Calculated properties

r2SCAN+D3(BJ) predicts that 1T-niobium(IV) selenide has a volume of the conventional unit cell (Z = 1) of 65.54 Å³.
MS2 predicts that CuInSnSe4 (space group Imma, No. 74) has a volume of the unit cell (28 atoms) of 668.5 Å³.
PBE predicts that cubic zinc monoselenide has a cell volume of 193.9 Å³ and a number of formula units Z of 4.
vdW-DF gives WTa3S3Se5 (space group Pm) a volume of the unit cell of 276.3 Å³ and a number of formula units Z of 1.